Compound	Space group	System	Functional	Result	experiment
In3AlPAs3	P3m1	-	HSE12s	calculated minimum direct band gap 0.981 eV	-
Zn₂Si₂SbAs₃	C2	-	r2SCAN meta-GGA	bulk modulus B 70.8 GPa	-
HfMo₃C₂N₂	C2/m	-	PBEsol+DMFT	largest paramagnetic-state d-shell local moment at long times 0.085 Bohr magnetons; largest instantaneous d-shell magnetic moment 1.713 Bohr magnetons; mass enhancement factor 1.107	-
SrMgCuGe₂	I4̄m2	-	r2SCAN meta-GGA	bulk modulus B0 63 GPa	-
(110) Li₂Cu₂TeO₆ surface	C2/m	O termination above Cu	r2SCAN meta-GGA	calculated electronic band gap of the surface 1.21 eV	-
Be₂B₃C₂N₇	P1	-	r2SCAN+rVV10	Eb (indirect exciton, incl. ionic screening) 0.2881 eV; phonon-screened binding energy Eb of the lowest-energy exciton 0.2881 eV; radius of the lowest excitonic state with phonon screening 4.2 Å; relative reduction in binding energy of the lowest exciton (direct or indirect) due to ionic screening 33 %; 90th-percentile phonon energy weighted by contribution to ionic screening 199 meV	-
In2AlGaP2Sb2	Cm	-	PET-OMAD-S (machine-learned potential)	enthalpy of formation -0.2 eV per atom	-
Li₂In₂SiS₆	Cc	-	HSE06 hybrid DFT	calculated band gap 3.2 eV	band gap = 3.61 eV